crystal; space group; case; functional; remark; result
Hf6VRh5; #59; -; r2SCAN; -; "mean net atomic charge of Hf from Bader analysis 1.49 e; mean net atomic charge of V from Bader analysis 0.16 e; mean net atomic charge of Rh from Bader analysis -1.82 e"
Ir3Ga2Al; P4/mmm; -; r2SCAN; -; mean atomic volume 13.7 Å3/atom
Lu2MnO2Se2; #115; -; r2SCAN; -; heat of formation -2.62 eV atom⁻¹
Mg2RhPt; Fm-3m; -; r2SCAN; -; "Rh 4d orbital occupancy per atom 8.9; DOS-weighted average of E − E_F over occupied Rh 4d states -1.81 eV; Pt 5d orbital occupancy per atom 9.4; DOS-weighted average of E − E_F over occupied Pt 5d states -3.15 eV"
TaTi2C2; #194; -; MACE-MPA-0 (machine-learned potential); -; "elastic stiffness coefficient c11 387.9 GPa; elastic stiffness coefficient c12 113.9 GPa; elastic stiffness coefficient c13 58.97 GPa; elastic stiffness coefficient c33 254.5 GPa; elastic stiffness coefficient c44 -141.2 GPa"
Zn5In2S8; #3; -; r2SCAN; -; heat of formation -0.89 eV atom⁻¹
K3Sc2AlSe6; #12; -; r²SCAN with spin–orbit coupling; -; E_g (r2SCAN+SOC) 1.58 eV
Cs2Zn2BiP; #187; -; PBEsol; -; "isotropic shear modulus μ (Hill approximation) 15.63 GPa; E_VRH 39.49 GPa; elastic stiffness coefficient c11 62.79 GPa; elastic stiffness coefficient c12 30.66 GPa; elastic stiffness coefficient c13 8.48 GPa; elastic stiffness coefficient c33 42.30 GPa"
damiaoite (PtIn2); -; +2.25% strain applied along the [110] axis; r2SCAN; -; lowest optical phonon frequency at Γ (imaginary shown as negative) 129.3 cm^-1
TiTaMo; #63; -; r2SCAN; -; "Ti 3d orbital occupancy per atom 2.9; DOS-weighted average of E − E_F over occupied Ti 3d states -1.21 eV; Ta 5d orbital occupancy per atom 3.9; DOS-weighted average of E − E_F over occupied Ta 5d states -1.96 eV; Mo 4d orbital occupancy per atom 5.4; DOS-weighted average of E − E_F over occupied Mo 4d states -1.89 eV"
CaAl4S7; #31; point defect Tb_Ca; r²SCAN with HSE06 band edges; -; "number of unpaired electrons outside 4f shells in charge state +1 0.00; number of unpaired electrons outside 4f shells in charge state 0 1; number of unpaired electrons outside 4f shells in charge state -1 0.00"
C40 CrSi2; P6222; B on Si's site, in the growth that favours it most; r²SCAN with HSE06 band edges; further charges may be stable; defect formation energy at the valence band maximum (q = -1) 1.64 eV
ScCoGa5; #123; -; r2SCAN; -; "absorption cross section per particle volume (C_abs/V) for a small sphere immersed in water, 400 to 700 nm 9.3 μm²/μm³; absorption cross section per particle volume (C_abs/V) for a small sphere immersed in water, 700 to 1350 nm 5.3 μm²/μm³"
C14H18Br2N2Pd; #2; -; r²SCAN+rVV10; -; "C11 12.2 GPa; C12 10.4 GPa; C13 8.6 GPa; C22 25.9 GPa; C23 11.7 GPa; C33 21.5 GPa"
MnAgAuAl; #216; -; r2SCAN; -; "bare plasma frequency ω_pl 7.05 eV; RMS Fermi velocity 9.12 ×10⁵ m/s; electrical resistivity times electron MFP 10.3 ×10⁻¹⁶ Ω m²; transport spin polarization 50 %"
Rb2K3NaBr6; C2/m; -; r²SCAN+rVV10; -; "E_hull 21 meV/atom; cohesive energy of the solid 3.13 eV atom⁻¹; D_calc 3.11 g/cm3"